First-principles data

- wurtzite ZnO (No. 186), Te_O defect, 1 out of 24: LDA (remark: doubtful: it includes the strain energy of another functional's geometry) substitution energy E_sub 4.87 eV
- monoclinic Dy2Fe2Si2C (No. 12): r2SCAN ⟨V_Bader⟩(Dy) 15.7 Å3, ⟨V_Bader⟩(Fe) 13.3 Å3, ⟨V_Bader⟩(Si) 19.0 Å3, ⟨V_Bader⟩(C) 12.8 Å3
- antifluorite Li6CoO4: r2SCAN+U F_vib including zero-point energy at 50 K 76 meV/atom, F_vib including zero-point energy at 100 K 75 meV/atom, F_vib including zero-point energy at 200 K 70 meV/atom, F_vib including zero-point energy at 298 K 59 meV/atom, F_vib including zero-point energy at 600 K -10 meV/atom, F_vib including zero-point energy at 1000 K -157 meV/atom
- tetragonal Y2Au2In (No. 127): r2SCAN magnetic moment 0.00 μB/atom
- cubic La3Pd4Al4 (No. 217): r2SCAN CIELAB lightness 78, a* value 1, CIE b* 7, chroma C* 7
- monoclinic BaHfGe2O7 (No. 5): r2SCAN Kurtz–Perry effective second-harmonic generation coefficient dKP 0.82 pm/V, maximum SHG coefficient d for parallel pump and harmonic polarizations 1.14 pm/V, Miller's ratio 0.053 pm/V
- ZrTi2Rh3 (P4/mmm): r2SCAN Zr atomic magnetic moment μ(Zr) 0.13 Bohr magnetons
- Ba4PdBi2Sb2 (C2/m): r2SCAN shifted to the HSE06 gap with spin–orbit coupling calculated optical absorption onset relative to Eg 0.40 eV, E_onset (direct absorption, α = 10/μm) 1.11 eV, direct optical absorption coefficient α at λ = 589 nm 33 per μm, ideal solar cell efficiency η (thickness L = 0.5 μm, direct absorption) 5.0 %
- BaMg3Ag2 (C2/m): r2SCAN plasma frequency 4.04 eV, RMS Fermi velocity 5.78 ×10⁵ m/s, interconnect figure of merit ρλ 19.2 ×10⁻¹⁶ Ω m², minimum plasma frequency 2.69 eV, maximum plasma frequency 4.91 eV, resistivity–mean free path product along the best axis 13.3 ×10⁻¹⁶ Ω m²
- NaBa3TaO6 (R-3c), Na on Ba's site: r2SCAN with HSE06 band edges photoluminescence linewidth at 300 K for recombination of a conduction-band electron with the defect in charge state 0 0.65 eV
- monoclinic K2In2GeO6 (No. 12): r2SCAN average volume per atom 14.5 Å3/atom
- cubic CoIrCuGe (No. 216): r2SCAN mean local plus induced spin moment per Co atom 1.2 Bohr magnetons